First-principles data

Within DFT-HSE06, an oxygen-on-nitrogen antisite (ON) in melt-quenched amorphous Si2N2O (remark: this method missed its lab check in oxides; a learned potential made the glass) is found to have a standard deviation over sites of the vertical level above valence band (charge 0 to +1) of 0.66 eV and a standard deviation over sites of the vertical level above valence band (charge 0 to -1) of 0.73 eV.
A gallium-site vacancy (VGa) in melt-quenched amorphous InGaZnO4 was studied in DFT-HSE06 (remark: this method missed its lab check; a learned potential made the glass; often inside a band), where its standard deviation over sites of the vertical level above valence band (charge -2 to -3) equals 0.26 eV.